{"compound": "ZnHf3N", "space_group": "No. 221", "method": "G0W0 from r2SCAN", "G0W0/r2SCAN relative band narrowing at EF [%]": 2, "occupied quasiparticle bandwidth from one-shot GW on r2SCAN [eV]": 8.16, "quasiparticle residue ZF at the Fermi surface in G₀W₀ starting from r2SCAN": 0.707}